crystal, space group, functional, remark, result
InScO3, P3m1, DFT (LDA), -, unit-cell volume (Z = 1) 56.91 Å³
hexagonal CdCsP, "P63/mmc, No. 194", r2SCAN+rVV10+SOC, -, volume of the unit cell 191.7 Å³; number of atoms in the cell 6
tetragonal ZnCuHf4, "P4/mmm, No. 123", DFT-PBEsol, -, unit cell volume (Z = 1) 111.4 Å³; volume per atom 18.56 Å³
tetragonal TiHf3O8, "I-42m, No. 121", SevenNet-l3i5 (machine-learned potential), -, conventional cell volume 265.3 Å³; number of formula units Z 2
triclinic SiO2 (silicon(IV) oxide), "P1, No. 1", BKS (force field), -, volume of the conventional unit cell 211.7 Å³; number of formula units Z 4
monoclinic CrMgP2O7, "C2, No. 5", r2SCAN+U, -, conventional cell volume (Z = 2) 242.0 Å³
cubic GaAlMn6C2, "Fm-3m, No. 225", DFT-r2SCAN, doubtful, unit cell volume (40 atoms) 500.9 Å³; volume per atom 12.52 Å³
hexagonal PdLaSi, "P63/mmc, No. 194", DFT-r2SCAN, -, unit cell volume 135.3 Å³; number of atoms in the cell 6
tetragonal CoZrGe, "P4/nmm, No. 129", DFT-PBEsol, -, volume of the unit cell (6 atoms) 91.88 Å³; volume per atom 15.31 Å³
C16 CuAl2, -, optB86b-vdW, -, cell volume V 176.9 Å³; number of atoms in the cell 12; volume per atom 14.74 Å³
GaTaO4, Pbcn, DFT-r2SCAN, -, unit cell volume 253.1 Å³; number of atoms in the cell 24
monoclinic Ag2K3CsAs2, "Pm, No. 6", DFT-r2SCAN, -, conventional cell volume 254.0 Å³; number of atoms in the cell 8
orthorhombic RuZr2O6, "Pmn21, No. 31", DFT-r2SCAN, -, unit cell volume 866.9 Å³; number of atoms in the cell 72
cubic GaSc3O, "Pm-3m, No. 221", DFT-r2SCAN, -, cell volume 81.55 Å³; number of atoms in the cell 5
monoclinic SiSn, "Cm, No. 8", DFT-HSE06, -, cell volume 341.5 Å³; number of formula units Z 8; volume per atom 21.34 Å³
tetragonal In5AgTe4Se4, "P-42m, No. 111", r2SCAN+rVV10, -, cell volume V 443.0 Å³; number of atoms in the cell 14